DFT results

According to rVV10, Nb5P6 (P63/mcm) has a unit cell volume (22 atoms) of 387.6 Å³ and a volume per atom of 17.62 Å³.
At the r2SCAN level, LiZr2MoIn2 (P4/mmm) shows a cell volume (Z = 1) of 120.4 Å³ and a volume per atom of 20.07 Å³.
According to HSE06, PuSi3 (Pm-3m) (remark: not the ground state) has a cell volume (Z = 1) of 66.62 Å³.
According to TM, La2Co2AlSi (P4mm) has a volume of the unit cell (Z = 1) of 119.8 Å³.
According to r2SCAN, KPb2Cl5 (P21/c) (remark: it relaxed far from the starting structure) has a volume of the unit cell (Z = 4) of 892.2 Å³ and a volume per atom of 27.88 Å³.
According to SG4, La2AgSn3 (Cm) has a unit cell volume of 316.3 Å³ and a number of formula units Z of 2.
According to HSE06, IrRu3Cu2 (P-3m1) has a unit cell volume of 158.4 Å³ and a number of formula units Z of 2.
At the PBE level, WGeO4 (Pmn21) shows a unit cell volume of 127.4 Å³ and a number of atoms in the cell of 12.